compound	space group	theory	result
Zr<sub>2</sub>MoN	Immm, #71	DFT-PBEsol	cell volume (Z = 2) 129.6 Å³
Co2BeSi	P4/mmm	DFT (r2SCAN)	unit-cell volume (4 atoms) 37.76 Å³